Formula & Space group & Method & Remark & Bulk over shear modulus & Longitudinal sound speed [km/s] & Transverse sound speed [km/s] & Mean sound speed [km/s] & Debye temperature [K] & Minimum lattice thermal conductivity [W/(m K)] \\
\hline
Li3BN2 & I4_1/amd, No. 141 & r2SCAN & - & 1.62 & 8.65 & 5.03 & 5.58 & 792 & 2.4 \\
ZrPt2Zn2 & P2_1/m, No. 11 & r2SCAN & metallic, and in good metals electrons carry most of the heat & 3.77 & 4.23 & 1.87 & 2.11 & 251 & 0.70 \\
Er3NiGaS7 & P63 & r2SCAN & - & 1.73 & 4.55 & 2.60 & 2.89 & 318 & 0.74 \\
FeTi3V2(PO4)6 & R3, No. 146 & r2SCAN+U & - & 2.18 & 8.09 & 4.32 & 4.82 & 623 & 1.8 \\
Zr2Ni6Ge & P-3m1 & r2SCAN & metallic, and in good metals electrons carry most of the heat & 4.78 & 5.31 & 2.15 & 2.43 & 306 & 0.95 \\
YAgMo2O8 & C2/m, No. 12 & r2SCAN & - & 3.03 & 5.27 & 2.52 & 2.84 & 363 & 1.1 \\
Ag6AuBi & P-6m2, No. 187 & r2SCAN & metallic, and in good metals electrons carry most of the heat & 4.15 & 3.26 & 1.39 & 1.57 & 176 & 0.47 \\
Sc2MgC & P6_3/mmc, No. 194 & r2SCAN & metallic, and in good metals electrons carry most of the heat & 1.88 & 6.53 & 3.64 & 4.06 & 449 & 1.1 \\
FeCo4Ga5 & P4/mmm & r2SCAN & metallic, and in good metals electrons carry most of the heat & 1.88 & 5.57 & 3.11 & 3.46 & 451 & 1.3 \\
Hf2Ni2Zn3 & C2/m, No. 12 & r2SCAN & metallic, and in good metals electrons carry most of the heat & 2.28 & 4.61 & 2.43 & 2.72 & 329 & 0.87 \\
ScPtGa & Pnma, No. 62 & r2SCAN & metallic, and in good metals electrons carry most of the heat & 3.58 & 4.31 & 1.95 & 2.19 & 253 & 0.68 \\
Ta6FeAs2 & P-62m, No. 189 & r2SCAN & metallic, and in good metals electrons carry most of the heat & 2.39 & 4.81 & 2.49 & 2.79 & 327 & 0.85 \\
Nb3Mn2Fe & P4/mmm, No. 123 & r2SCAN & metallic, and in good metals electrons carry most of the heat & 2.48 & 6.16 & 3.15 & 3.53 & 433 & 1.2 \\
ScPt2Sn2 & P2_1/m, No. 11 & r2SCAN & metallic, and in good metals electrons carry most of the heat & 3.64 & 3.57 & 1.60 & 1.81 & 196 & 0.50 \\
VPt6Al & P4/mmm, No. 123 & r2SCAN & metallic, and in good metals electrons carry most of the heat & 2.47 & 4.70 & 2.41 & 2.70 & 327 & 0.88 \\
C7H5O2Cl & P2_1, No. 4 & r2SCAN+rVV10 & - & 2.59 & 3.54 & 1.79 & 2.00 & 274 & 0.84 \\